DFT results

Task: estimate the DFT (r2SCAN) result for Zn7TiTa8O28 (space group P1).
Answer: bulk modulus K 120 GPa

Q: What does hybrid DFT (HSE06) give for Mn3CrSn2(PO4)6 (space group No. 1)?
A: The theoretical Eg^dir is 1.67 eV and the theoretical energy gap including spin-orbit interaction is 1.66 eV.

Q: What does DFT (r2SCAN) give for Lu2ZrO5 (space group No. 63)?
A: The frequency ω of the strongest infrared-active mode is 407 cm⁻¹, the integrated molar absorption coefficient of the strongest IR band is 2135 km/mol, the total infrared absorption intensity is 7404 km/mol and the highest polar longitudinal optical phonon frequency is 775 cm⁻¹.

Task: estimate the DFT (r2SCAN) result for La2P3 (space group No. 166).
Answer: bare Drude plasma energy 4.14 eV, smallest principal value of unscreened ħω_p 1.05 eV, lowest bulk plasmon energy 14.85 eV, absorptance averaged over the solar spectrum in the opaque limit 48 %, VLT (10 nm film) 30 % and width of the energy range where the principal components of Re ε differ in sign 0.34 eV

Q: What does DFT (r2SCAN) give for LaZnO2 (space group No. 11)?
A: The net spin moment is 0.0 μ_B/atom.

Task: estimate the r2SCAN+rVV10 result for Rb3TaCl7 (space group No. 127).
Answer: average atomic basin volume of rubidium from Bader analysis 29.3 Å^3, average atomic basin volume of tantalum from Bader analysis 12.0 Å^3 and average atomic basin volume of chlorine from Bader analysis 32.9 Å^3

Q: What does DFT (r2SCAN) give for the (100) facet of YPtAl (space group No. 62) (terminated by Y over Al)?
A: The outward relaxation of surface Y atoms relative to the slab center is -0.21 Å.

Task: estimate the r2SCAN+rVV10 result for CaYCuTe2Se (space group No. 63).
Answer: elastic constant C11 103 GPa, elastic constant C12 34.6 GPa, elastic constant C13 25.1 GPa, elastic constant C22 87.9 GPa, elastic constant C23 33.8 GPa and elastic constant C33 93.8 GPa